Calculated properties

When Cu1 Ni14 Ru1 in No. 38 is calculated with r²SCAN, the energy above hull (E_hull) is 63 meV/atom, the cohesive energy per atom is 4.65 eV per atom, the Fermi-level density of states is 1.15 per eV per atom, the γ_band is 43.2 mJ/(mol K²) and the crystal density is 9.43 g/cc. We ran PBEsol+DMFT on Co8 Mo1 Nb1 Ru4 W2 in No. 107 and found that its Sommerfeld coefficient is 37.02 mJ/(mol K²). We ran r²SCAN on Ge4 Pt1 Sr2 Zn3 in No. 115 and found that its energy above hull (E_hull) is 54 meV/atom, its cohesive energy per atom is 3.41 eV per atom, its Fermi-level density of states is 0.30 per eV per atom, its γ_band is 7.1 mJ/(mol K²), its crystal density is 7.09 g/cc and its E_form (SOC) is -0.484 eV per atom. When D022 TiAl3 is calculated with GGA-PBEsol, the S(298.15 K) is 89.52 J/(mol K). Experiment gives TiAl3 (I4/mmm) a standard entropy of 94.56 J/(mol K) (298 K).